| Crystal | Symmetry | Theory | Result |
|---|---|---|---|
| Ag6Au5 | C2/m | DFT-r2SCAN | volume-normalized absorption cross section of a small nanosphere in water (400–700 nm) 34 μm²/μm³; volume-normalized absorption cross section of a small nanosphere in water (700–1350 nm) 2.2 μm²/μm³ |
| CoF6Sn | R-3 | r²SCAN+U | principal component of the electric field gradient at the fluorine site 13.4 ×10²¹ V/m²; (Vxx − Vyy)/Vzz at the F site 0.18 |